Simulation summary

crystal & symmetry & theory & result \\
\hline
tetragonal Ga$_3$Pt$_{12}$Ni & P4/mmm & r2SCAN & D(E$_F$) with spin-orbit interaction 0.90 per eV per atom \\
cubic CoFeTiHf & F$\bar{4}$3m & r2SCAN & D(E$_F$) with spin-orbit interaction 0.39 per eV per atom; cohesive energy per atom with spin-orbit coupling (SOC) 5.26 eV per atom \\
orthorhombic Au$_{10}$CaSr & Pmmm & r2SCAN & D(E$_F$) with spin-orbit interaction 0.32 per eV per atom \\
Ta3W & Cmcm & r2SCAN & D(E$_F$) with spin-orbit interaction 0.93 per eV per atom; cohesive energy per atom with spin-orbit coupling (SOC) 7.58 eV per atom \\
orthorhombic Ir$_5$Zr & Cmmm & r2SCAN & D(E$_F$) with spin-orbit interaction 0.88 per eV per atom; cohesive energy per atom with spin-orbit coupling (SOC) 6.72 eV per atom \\
Pd12Ga3Sb & P4/mmm & r2SCAN & D(E$_F$) with spin-orbit interaction 0.68 per eV per atom \\
monoclinic IrCa$_2$Sb$_2$ & C2/m & r2SCAN+rVV10 & D(E$_F$) with spin-orbit interaction 0.46 per eV per atom \\
monoclinic PaSc$_2$K$_3$S$_6$ & C2/m & r2SCAN & D(E$_F$) with spin-orbit interaction 0.48 per eV per atom \\